DFT results

| crystal | symmetry | method | calculated band gap [eV] |
|---|---|---|---|
| LuScInN3 | I4mm, tetragonal | HSEsol | 1.50 |